Calculated properties

Formula; Symmetry; System; Theory; Remark; Result
amorphous Si₄₂.₈₆N₅₇.₁₄; -; Cr substitutional on Si, average over sites; HSE; "this method failed its lab check in oxides; a learned potential made the glass; only 2 of 6 sites gave a value"; effective correlation energy U for charge state 0 1.57 eV
rhombohedral BGa₅InP₇; R3m, #160; -; r²SCAN; -; cell volume per atom 19.8 Å^3/atom